Simulation summary

r²SCAN+rVV10 gives Ba2CaAs2 (P2_1/c) a second-order elastic constant C46 of 1.3 GPa.